Computed values

Within PET-MAD-S 1.6 (machine-learned potential), AlGa2Zr in P4/mmm is found to have a volume of the conventional unit cell of 68.43 Å³ and a number of formula units Z of 1. Within PBEsol, Nb4Co4SiGe3 in P-43m is found to have a volume of the conventional unit cell of 177.8 Å³ and a number of formula units Z of 1. Within r2SCAN, Li2In in P6/mmm is found to have a volume of the conventional unit cell of 55.29 Å³, a number of formula units Z of 1 and a volume per atom of 18.43 Å³. rhombohedral Bi in R-3m was studied in r2SCAN, where its volume of the conventional unit cell (hexagonal axes, 6 atoms) equals 219.7 Å³. Within PBEsol, Pb2Pd in I4/mcm is found to have a volume of the conventional unit cell of 274.9 Å³ and a number of atoms in the cell of 12. Sn4Si3Ge in P3m1 was studied in MACE-MPA-0 (machine-learned potential), where its volume of the conventional unit cell equals 221.5 Å³ and its number of formula units Z equals 1. Within vdW-DF2, Sn4PbSe5 in R-3m is found to have a volume of the conventional unit cell (hexagonal axes, 30 atoms) of 944.6 Å³. Within PBEsol, FeCo4Ni2Pd in Pm is found to have a volume of the conventional unit cell (8 atoms) of 89.58 Å³ and a volume per atom of 11.20 Å³. Ti2S3Se in P3m1 was studied in LDA, where its volume of the conventional unit cell (6 atoms) equals 110.1 Å³ and its volume per atom equals 18.36 Å³. Within r2SCAN, CaMg31Ru32P32 in Cm is found to have a volume of the conventional unit cell of 2811 Å³ and a number of atoms in the cell of 192. Zn3Mg3SiO8 in C2/m was studied in PBEsol, where its volume of the conventional unit cell equals 294.6 Å³ and its number of formula units Z equals 2. InNbF6 in Fm-3m was studied in PBE, where its volume of the conventional unit cell equals 855.4 Å³, its number of formula units Z equals 4 and its volume per atom equals 26.73 Å³. Within LDA, Si3Ge in C2/m is found to have a volume of the conventional unit cell of 320.8 Å³ and a number of formula units Z of 4. Within PET-MAD-S 1.6 (machine-learned potential), Ag4SnBi in F-43m is found to have a volume of the conventional unit cell (Z = 4) of 507.8 Å³. Within WC, Ni2PdSn in F-43m is found to have a volume of the conventional unit cell (Z = 4) of 221.7 Å³. Within vdW-DF2, NbMo2WSe8 in P3m1 is found to have a volume of the conventional unit cell (12 atoms) of 286.5 Å³. Within r2SCAN, InAu6Sb in Pmm2 is found to have a volume of the conventional unit cell of 152.1 Å³, a number of atoms in the cell of 8 and a volume per atom of 19.01 Å³. Within r2SCAN, GaNiHf in P-62m is found to have a volume of the conventional unit cell of 136.5 Å³ and a number of atoms in the cell of 9. HgCd3Sb4As3P in R3m was studied in SOGGA, where its volume of the conventional unit cell (hexagonal axes) equals 844.0 Å³ and its number of formula units Z equals 3. InZr2 in P6_3/mmc was studied in HSE06, where its volume of the conventional unit cell (6 atoms) equals 133.6 Å³ and its volume per atom equals 22.27 Å³. Within PET-OMAD-S (machine-learned potential), Al2In in P-3m1 is found to have a volume of the conventional unit cell (3 atoms) of 58.49 Å³. Bi2Te2SeS in P-1 was studied in r2SCAN, where its volume of the conventional unit cell equals 385.2 Å³ and its number of atoms in the cell equals 12. Within ADP (force field), Nb5Zr in P2/m is found to have a volume of the conventional unit cell (6 atoms) of 111.0 Å³. LiAlP2S6 in R3 was studied in HSE06+D3, where its volume of the conventional unit cell (hexagonal axes) equals 554.7 Å³ and its number of formula units Z equals 3.